{"compound": "Na3Sr2MoO6", "space_group": "C2/m", "method": "r²SCAN+U", "density-of-states mass of conduction electrons [m₀]": 4.6, "effective conduction band density of states (300 K) [cm^-3]": 2.4e+20, "energy separation to the next conduction band of the same spin [eV]": 0.02, "hole mass [m₀]": 31, "hole density-of-states effective mass [m₀]": 13, "effective density of states in the valence band at room temperature [cm^-3]": 1.2e+21}